* LaIr2Si2 (P4/nmm): GGA-PBE unit cell volume 178.1 Å³, number of formula units Z 2
* cubic LiSrIrH6 (F-43m): SevenNet-l3i5 (machine-learned potential) unit cell volume (Z = 4) 394.9 Å³, volume per atom 10.97 Å³
* tetragonal Rb2SeCl4I2 (I4/m): MACE-MPA-0 (machine-learned potential) unit cell volume 667.3 Å³, number of atoms in the cell 18
* Pd2Ga2Ge (P-3m1): r²SCAN unit cell volume 82.56 Å³, number of formula units Z 1, volume per atom 16.51 Å³